crystal & symmetry & functional & unit-cell volume [Å³] & number of atoms in the cell & volume per atom [Å³] \\
\hline
Li2YBiI6 & P21/m & r²SCAN+D4 & 729.8 & 20 & 36.49 \\